LiScTiO$_4$ (#91); DFT (r2SCAN); cell volume V (28 atoms) 315.0 Å³; volume per atom 11.25 Å³
KPb$_2$ScCl$_8$ (#10); r2SCAN+rVV10; cell volume V (12 atoms) 356.3 Å³; volume per atom 29.69 Å³
Au$_3$NbSe$_4$ (#215); DFT (r2SCAN); cell volume V 222.8 Å³; number of atoms in the cell 8
Tl$_2$NiBr$_5$ (#107); hybrid DFT (HSE06); cell volume V (16 atoms) 543.2 Å³; volume per atom 33.95 Å³
TiPdSi (P-62m); optB88-vdW; cell volume V (Z = 3) 135.1 Å³
BaSrAgZn (#216); DFT (r2SCAN); cell volume V (16 atoms) 509.8 Å³
ZnBe$_3$Te$_4$ (#121); r2SCAN+rVV10; cell volume V (Z = 2) 381.4 Å³
Cu$_3$AgSn$_2$S$_4$Se$_2$ (#1); DFT (PBEsol); cell volume V (Z = 1) 258.1 Å³
FeIn2CrO6 (Ibca); hybrid DFT (HSE06); cell volume V 923.2 Å³; number of atoms in the cell 80
Nb (Im-3m); GFN1-xTB (tight binding); cell volume V 38.10 Å³; number of atoms in the cell 2
TiNbAl$_2$ (#31); DFT (r2SCAN); cell volume V 130.8 Å³; number of atoms in the cell 8; volume per atom 16.36 Å³
Ru$_2$RhAg (#156); DFT (r2SCAN); cell volume V (4 atoms) 57.89 Å³
ScTeSe$_4$ (#12); r2SCAN+rVV10; cell volume V (Z = 2) 310.4 Å³
BiSbP2Te6 (Cm); rev-vdW-DF2; cell volume V 609.3 Å³; number of formula units Z 2
Nb4TiC2N3 (P-6m2); DFT (PBE); cell volume V 110.3 Å³; number of atoms in the cell 10
CsI$_3$ (#139); DFT (PBEsol); cell volume V 327.1 Å³; number of formula units Z 2